DFT results

According to r²SCANh, D023 HfAl3 in I4/mmm has a volume of the conventional unit cell of 269.1 Å³, a number of formula units Z of 4 and a volume per atom of 16.82 Å³.